Simulation summary

Compound, Space group, Theory, Result
hexagonal GaSrSi, "P-6m2, #187", SevenNet-0 (machine-learned potential), unit cell volume 72.55 Å³; number of formula units Z 1
KPd2As2, I4/mmm, DFT-r2SCAN, volume of the unit cell 224.9 Å³; number of formula units Z 2